We ran r2SCAN meta-GGA on TaAl₃LaSr₃O₁₂ [Cmmm] and found that its mean Bader atomic volume of strontium is 15.1 Å³, its mean Bader atomic volume of lanthanum is 16.8 Å³, its mean Bader atomic volume of aluminum is 3.1 Å³, its mean Bader atomic volume of tantalum is 8.5 Å³ and its mean Bader atomic volume of oxygen is 12.4 Å³.

We ran HSE06 hybrid DFT on CrKS₂(11-20) surface [P-3m1] (d_slab = 7.2 Å) and found that its largest atomic spin magnetic moment is 2.872 μB.

We ran r2SCAN meta-GGA on TiW5 [Cmmm] and found that its interband part of Im ε(ω) at a photon energy of 0.5 eV is 66, its interband part of Im ε(ω) at a photon energy of 0.75 eV is 44, its interband part of Im ε(ω) at a photon energy of 1 eV is 34, its interband part of Im ε(ω) at a photon energy of 1.25 eV is 33, its interband part of Im ε(ω) at a photon energy of 1.5 eV is 32 and its interband part of Im ε(ω) at a photon energy of 2 eV is 23.

When LuSbO₃ [Pnma] is calculated with r2SCAN meta-GGA, the average volume per atom is 14 Å3/atom.

When the junction between GaAs and GaAs₁₋ₓPₓ (x = 0.375), strained to GaAs (001) is calculated with HSE06+SOC, the conduction-band offset (GaAs₀.₆₂₅P₀.₃₇₅ minus GaAs) is 0.196 eV, the valence-band offset (GaAs minus GaAs₀.₆₂₅P₀.₃₇₅) is 0.105 eV, the theoretical Eg(GaAs) is 1.30 eV and the theoretical Eg(GaAs₀.₆₂₅P₀.₃₇₅) is 1.61 eV.

When LuP₃O₉ [Cc] is calculated with r2SCAN meta-GGA, the hydrostatic piezoelectric coefficient dh is 3.71 pC/N, the highest piezoelectric charge constant in shear is 4.3 pC/N and the highest piezoelectric coupling k² for thickness-shear vibration is 1.0 %.

When Bi₈Sn₃ [P-1] is calculated with r²SCAN+rVV10, the NN Sn–Bi separation is 3.10 Å, the minimum Sn–Sn interatomic distance is 3.11 Å and the minimum Bi–Bi interatomic distance is 3.12 Å.

When SrBa₂F₈ [C2/m] is calculated with r2SCAN meta-GGA, the rms displacement of Ba along the a axis at 298 K is 0.105 Å, the rms displacement of Ba along the b axis at 298 K is 0.093 Å, the root mean square atomic displacement (Ba, ∥ c, 298 K) is 0.096 Å, the rms displacement of Sr along the a axis at 298 K is 0.092 Å, the rms displacement of Sr along the b axis at 298 K is 0.114 Å and the root mean square atomic displacement (Sr, ∥ c, 298 K) is 0.097 Å.

We ran r²SCAN+rVV10 on HfTlRbS₃ [P2₁/m] and found that its E above hull is 4 meV/atom, its E_coh is 4.63 eV atom⁻¹, its crystallographic density Dx is 6.04 g/cm³ and its ΔHf (incl. SOC) is -1.426 eV atom⁻¹.

We ran r2SCAN meta-GGA on ZrNpCaO₆ [P-31c] and found that its Np local moment is 1.01 μB and its O local moment is -0.04 μB.

We ran r2SCAN meta-GGA on ZrPdZn [Immm] and found that its minimum Zn–Zn interatomic distance is 2.58 Å, its NN Pd–Zn separation is 2.59 Å and its minimum Zr–Zr interatomic distance is 2.76 Å.

When cubic Co₂FeGa(110) deposited on orthorhombic Sc₂Te₃(001) is calculated with r²SCAN+rVV10, the shortest interatomic distance across the interface is 2.54 Å and the interface dipole barrier is 0.20 eV.